Simulation summary

Th2CsP3 (P-3m1) was studied in HSE, where its unit cell volume equals 184.1 Å³ and its number of formula units Z equals 1.